Calculated properties

Compound & Symmetry & Functional & Average distance d_avg from Cd to the 4 nearest atoms [Å] \\
\hline
MgCdZn4Se4STe & P1 & r2SCAN & 2.626 \\